First-principles data

PBEsol gives Si: the Si(001) surface with 2 B and 4 H added, structure 76dc1f an energy change from the start of -0.49 eV.